1. bilayer ThTe3: r2SCAN+rVV10 out-of-plane interlayer force constant per unit area 38.6 GPa/nm, shear stiffness per unit area 11.9 GPa/nm, interlayer gap d_gap (nucleus to nucleus) 3.286 Å